First-principles data

| Compound | Symmetry | Method | Remark | Bulk over shear modulus | Longitudinal sound speed [km/s] | Transverse sound speed [km/s] | Mean sound speed [km/s] | Debye temperature [K] | Minimum lattice thermal conductivity [W/(m K)] |
|---|---|---|---|---|---|---|---|---|---|
| SrMgAg | Pnma | r2SCAN meta-GGA | metallic, and in good metals electrons carry most of the heat | 2.34 | 3.53 | 1.84 | 2.06 | 202 | 0.44 |
| CaLaY2Bi4 | P2/m | r²SCAN+rVV10 | metallic, and in good metals electrons carry most of the heat | 2.33 | 3.29 | 1.72 | 1.92 | 178 | 0.36 |